1. CrMo₂W(110) [P4mm, No. 99], 4.3 Å thick layer: HSE06 hybrid DFT (remark: doubtful: it includes the strain energy of another functional's geometry) surface energy per unit area 3.29 J m-2
2. SbSeI [Pnma], (102) surface: r²SCAN+rVV10 surface energy per unit area 0.25 J m-2
3. Ru2RhAl3 [P4/mmm], (110) surface, 8.4 Å film: r²SCAN+D3(BJ) surface energy per unit area 2.82 J m-2
4. Hf₂YN₃(10-10) [P6₃mc, No. 186]: r2SCAN meta-GGA surface energy per unit area 1.87 J m-2